Computed values

CaF2 [Fm-3m]
functional: r2SCAN
unit-cell volume: 160.9 Å³
number of atoms in the cell: 12